Simulation summary

At the r2SCAN level, Ge3SeTe2 (Pmmn) shows a volume of the conventional unit cell of 310.5 Å³ and a number of formula units Z of 2.

According to LDA, Au3Ge (I4/mmm) has a volume of the conventional unit cell of 136.1 Å³ and a number of formula units Z of 2.

At the r2SCAN level, Al2CO (P-4m2) shows a volume of the conventional unit cell of 44.26 Å³ and a number of atoms in the cell of 4.

According to PBEsol, Mg3ScAg4 (P4/mmm) has a volume of the conventional unit cell of 145.4 Å³ and a number of formula units Z of 1.

According to r²SCAN+rVV10, BiScSe (P4/nmm) has a volume of the conventional unit cell (Z = 2) of 151.2 Å³.

According to PW91, 4H-Ag (P6_3/mmc) has a volume of the conventional unit cell of 71.82 Å³ and a number of atoms in the cell of 4.

According to MACE-MPA-0 (machine-learned potential), MgErIr4 (F-43m) has a volume of the conventional unit cell (24 atoms) of 411.0 Å³.

At the r2SCAN level, SbSeS (P3m1) shows a volume of the conventional unit cell of 78.66 Å³ and a number of formula units Z of 1.